[r²SCAN+SOC] rubidium thorium gold selenide (Rb₂ThAu₂Se₄) in C2/m: unit-cell volume (Z = 2) = 540.9 Å³, volume per atom = 30.05 Å³
[DFT (r2SCAN)] YbAlO3 in Pnma: unit-cell volume = 199.2 Å³, number of formula units Z = 4